Simulation summary

## MgBeS2 (I-42d)
DFT (r2SCAN) results
frequency of the most intense IR-active phonon: 520 cm^-1
integrated intensity of the strongest infrared absorption band: 657 km/mol
IR intensity summed over all modes: 2108 km/mol
highest LO frequency of the IR-active modes: 590 cm^-1

## MgGeO3 (magnesium metagermanate) (P21/m, #11)
r2SCAN+rVV10 and r2SCAN results
frequency of the most intense IR-active phonon: 501 cm^-1
integrated intensity of the strongest infrared absorption band: 536 km/mol
IR intensity summed over all modes: 2754 km/mol
highest LO frequency of the IR-active modes: 931 cm^-1

## chromatite (calcium chromate(VI))
DFT (r2SCAN) results
frequency of the most intense IR-active phonon: 904 cm^-1
integrated intensity of the strongest infrared absorption band: 1850 km/mol
IR intensity summed over all modes: 3742 km/mol
highest LO frequency of the IR-active modes: 1025 cm^-1

## Cu2HfTe2Se (C2/m, #12)
DFT (r2SCAN) results
frequency of the most intense IR-active phonon: 173 cm^-1
integrated intensity of the strongest infrared absorption band: 162 km/mol
IR intensity summed over all modes: 565 km/mol
highest LO frequency of the IR-active modes: 222 cm^-1